Q: What does r²SCAN+rVV10 give for tetragonal LaAuSb<sub>2</sub> (I4/mmm, No. 139)?
A: The energy above hull is 39 meV/atom, the cohesive energy is 4.27 eV/atom, the states at Fermi level is 0.23 per eV per atom, the unenhanced Sommerfeld coefficient is 2.20 mJ/(mol K²), the density is 9.23 g/cm³ and the formation energy with spin-orbit coupling is -0.867 eV/atom.

Task: estimate the DFT (r2SCAN) result for orthorhombic La<sub>3</sub>AuZn<sub>3</sub> (Imm2, No. 44).
Answer: energy above hull 50 meV/atom, cohesive energy 3.28 eV/atom, states at Fermi level 0.90 per eV per atom, unenhanced Sommerfeld coefficient 14.84 mJ/(mol K²), density 7.56 g/cm³ and formation energy with spin-orbit coupling -0.483 eV/atom

Q: What does DFT (r2SCAN) give for tetragonal BaRhIrB<sub>2</sub> (I-4m2, No. 119)?
A: The energy above hull is 0.0 meV/atom, the cohesive energy is 6.00 eV/atom, the states at Fermi level is 0.22 per eV per atom, the unenhanced Sommerfeld coefficient is 2.55 mJ/(mol K²), the density is 8.55 g/cm³ and the formation energy with spin-orbit coupling is -0.596 eV/atom.

Q: What does DFT (r2SCAN) give for orthorhombic Sc<sub>3</sub>RhGaAl<sub>2</sub>Sn<sub>2</sub> (Amm2, No. 38)?
A: The energy above hull is 51 meV/atom, the cohesive energy is 4.52 eV/atom, the states at Fermi level is 0.30 per eV per atom, the unenhanced Sommerfeld coefficient is 6.30 mJ/(mol K²), the density is 5.70 g/cm³ and the formation energy with spin-orbit coupling is -0.740 eV/atom.